SrIn2I4 (C2/m) by r²SCAN+rVV10 => hole mass (at 22° from [101]) 0.97 m_e, hole mass (along b) 1.4 m_e, hole mass (at 4° from [10−1]) 1.5 m_e
C6H5N3 (P21/m) by HSE06 => theoretical band gap 3.91 eV